DFT results

Mg₂La₃ScZr₂O₂ in Fmmm was studied in MACE-MPA-0 (machine-learned potential) (remark: doubtful: the cell and its end members may not have kept one structure), where its excess enthalpy over a mechanical mixture of P4/mmm MgSc₂ZrO and P4/mmm MgLa₂ZrO equals 25.17 meV/atom.